Simulation summary

At the r2SCAN+D4 level, HfGeSe₃ [R3m] shows a bulk modulus B of 25 GPa.